{"formula": "KCmMo2O8", "sg": "I-4", "xc": "HSE06", "calculated band gap [eV]": 4.73}
{"formula": "MgPd3O6", "sg": "Cmmm", "xc": "HSE06", "calculated band gap [eV]": 1.34}
{"formula": "In4IrY", "sg": "Cmcm", "xc": "r2SCAN", "calculated band gap [eV]": 0.00}
{"formula": "BaPoS3", "sg": "Pnma", "xc": "r2SCAN+rVV10", "calculated band gap [eV]": 2.39}
{"formula": "PdLuNaO3", "sg": "C2/m", "xc": "HSE06", "calculated band gap [eV]": 2.30}
{"formula": "KSb(PO4)2", "sg": "R-3", "xc": "HSE06", "calculated band gap [eV]": 5.22}
{"formula": "hexagonal DyO3H3", "xc": "HSE06", "remark": "4f levels left out", "calculated band gap [eV]": 5.50}
{"formula": "Cd2BiAcO6", "sg": "R3", "xc": "r2SCAN", "calculated band gap [eV]": 1.26}